Calculated properties

Formula	Symmetry	Functional	Result
hexagonal YMn₆Sn₂Si₂Ge₂	P6/mmm	MACE-MPA-0 (machine-learned potential)	cell volume V (13 atoms) 200.1 Å³
orthorhombic As	Imma	rev-vdW-DF2	cell volume V (4 atoms) 87.06 Å³